DFT results

C12H12N2Se2 (space group P-1) was studied in r²SCAN+D3(BJ), where its volume of the unit cell (Z = 1) equals 295.4 Å³.
Within DFT-LDA, Pb3ZnSeTe3 (space group P3m1) is found to have a volume of the conventional unit cell of 288.6 Å³ and a number of formula units Z of 1.
Within PET-OMat-S (machine-learned potential), YTlGe (space group No. 63) is found to have a volume of the conventional unit cell (12 atoms) of 294.0 Å³ and a volume per atom of 24.50 Å³.
Within PET-OMat-S (machine-learned potential), VHf₂NbO₈ (space group No. 35) is found to have a cell volume (24 atoms) of 292.8 Å³ and a volume per atom of 12.20 Å³.
ordered Mg₀.₂₅Zn₀.₇₅O (space group No. 6) was studied in rigid-ion Morse (force field), where its cell volume V equals 188.3 Å³ and its number of atoms in the cell equals 16.
In₃AlGa₂N₆ (space group No. 157) was studied in PET-OMat-S (machine-learned potential), where its unit-cell volume equals 164.2 Å³ and its number of atoms in the cell equals 12.
Within r2SCAN meta-GGA, YOs₂Ga₃ (space group No. 65) is found to have a volume of the conventional unit cell of 204.5 Å³ and a number of atoms in the cell of 12.
Na₅TlFeO₄ (space group No. 9) was studied in PBE+U, where its cell volume (Z = 4) equals 676.7 Å³.
Within optB86b-vdW, β-NiGa is found to have a volume of the conventional unit cell (Z = 1) of 24.34 Å³.
Within HSEsol, Nb₇Cr (space group No. 139) is found to have a unit-cell volume (16 atoms) of 266.0 Å³.
LiZnN (space group No. 216) was studied in r2SCAN meta-GGA, where its unit cell volume (Z = 4) equals 115.1 Å³.
HfSiTe (space group No. 129) was studied in r²SCAN+rVV10, where its volume of the conventional unit cell (6 atoms) equals 132.9 Å³.
Li₃Cr₂Zn₃ (space group No. 99) was studied in DFT (PBE), where its unit cell volume (8 atoms) equals 126.5 Å³.
WSeTe (space group No. 8) was studied in rev-vdW-DF2, where its unit-cell volume (Z = 4) equals 283.6 Å³.
Within rev-vdW-DF2, YLuCl2Br4 (space group C2) is found to have a unit cell volume (16 atoms) of 519.7 Å³.
double perovskite Sr₂MgMoO₆ (space group No. 87) was studied in r²SCAN+rVV10, where its unit-cell volume (20 atoms) equals 243.4 Å³.
Sn₂Nb₂O₇ (space group No. 12) was studied in r2SCAN meta-GGA, where its cell volume equals 314.4 Å³ and its number of formula units Z equals 2.
Within DFT (PBE), Pt2BeZn (space group Fm-3m) is found to have a conventional cell volume (Z = 4) of 211.4 Å³.
Within optB88-vdW, ThSi2-type BaGe₂ (space group No. 141) is found to have a conventional cell volume of 341.4 Å³, a number of formula units Z of 4 and a volume per atom of 28.45 Å³.
CaRh4As3 (space group P4/mmm) was studied in r2SCAN meta-GGA, where its unit cell volume (Z = 1) equals 135.0 Å³.
TaNi5Pb2 (space group I4/mmm) was studied in r2SCAN meta-GGA, where its unit-cell volume equals 270.6 Å³ and its number of atoms in the cell equals 16.
Within LAK, NaPCO (space group No. 160) is found to have a cell volume V (hexagonal axes) of 235.6 Å³ and a number of formula units Z of 3.
defect chalcopyrite CdAl2Se4 (space group I-4) was studied in PET-OMat-S (machine-learned potential), where its unit cell volume equals 375.6 Å³ and its number of atoms in the cell equals 14.
Fr2HgTe2 (space group C2/m) was studied in r²SCAN+rVV10, where its unit-cell volume (Z = 2) equals 485.1 Å³.